## NiSi(212)/Si(001) interface with Bi substituted for Si, 1.69×10¹⁴ cm⁻²
r2SCAN results
remark: a lone dopant may differ; an idealized interface; this method failed its lab check
electron barrier change due to interface doping, ΦBn(doped) − ΦBn(clean): -0.18 eV

## TiN(001) contact on In₀.₅Ga₀.₅As(001) with Be at the Ga or In site of the interface, 1.44×10¹⁴ cm⁻²
r2SCAN results
remark: the Fermi level reaches a band edge; includes band bending; an idealized interface; this method failed its lab check on Si and Ge
electron barrier change due to interface doping, ΦBn(doped) − ΦBn(clean): 0.66 eV

## substitutional Al on the Si site at the Mo(110)/4H-SiC(0001) interface, 1.22×10¹⁴ cm⁻²
r2SCAN results
remark: a lone dopant may differ; an idealized interface; this method failed its lab check on Si and Ge
electron barrier change due to interface doping, ΦBn(doped) − ΦBn(clean): 0.45 eV